DFT results

r2SCAN gives La5PtZn4 [P4/mmm] a states at Fermi level with spin-orbit coupling of 0.77 per eV per atom and a cohesive energy with spin-orbit coupling of 3.52 eV/atom.
r2SCAN predicts that Ti2TaB4 [Immm] has a states at Fermi level with spin-orbit coupling of 0.28 per eV per atom and a cohesive energy with spin-orbit coupling of 6.89 eV/atom.
r2SCAN gives Pd3PtIn4 [R-3m] a states at Fermi level with spin-orbit coupling of 0.32 per eV per atom.
r2SCAN gives Hf2NiAu3Al2 [P3m1] a states at Fermi level with spin-orbit coupling of 0.40 per eV per atom.
r2SCAN gives La2Pd2SbP [P-6m2] a states at Fermi level with spin-orbit coupling of 0.28 per eV per atom.
r2SCAN gives Sr2Au3Sn4Bi [P-4m2] a states at Fermi level with spin-orbit coupling of 0.35 per eV per atom.
r2SCAN predicts that LaCoSn5 [P4/mmm] has a states at Fermi level with spin-orbit coupling of 0.41 per eV per atom.
r2SCAN predicts that Sr3Pt7Au2 [R-3m] has a states at Fermi level with spin-orbit coupling of 0.59 per eV per atom.
r2SCAN+rVV10 gives Cs2CaInSb2 [Ibam] a states at Fermi level with spin-orbit coupling of 0.23 per eV per atom.
r2SCAN predicts that La2Ni4AgSb3 [P-4m2] has a states at Fermi level with spin-orbit coupling of 0.45 per eV per atom.
r2SCAN predicts that YAm4O9 [Imm2] has a states at Fermi level with spin-orbit coupling of 0.62 per eV per atom.
r2SCAN predicts that MnPd3Pt [Cmcm] has a states at Fermi level with spin-orbit coupling of 0.90 per eV per atom.
r2SCAN gives Ag2Au9Ge [P4/mmm] a states at Fermi level with spin-orbit coupling of 0.37 per eV per atom.
r2SCAN predicts that ordered Hf0.5Zr0.5Fe [Fm-3m] has a states at Fermi level with spin-orbit coupling of 0.37 per eV per atom and a cohesive energy with spin-orbit coupling of 5.29 eV/atom.
r2SCAN+rVV10 gives InCr2Te4 [Fd-3m] a states at Fermi level with spin-orbit coupling of 0.34 per eV per atom.
r2SCAN predicts that ordered Ta1.5Nb1.5Sb [Pmm2] has a states at Fermi level with spin-orbit coupling of 0.29 per eV per atom.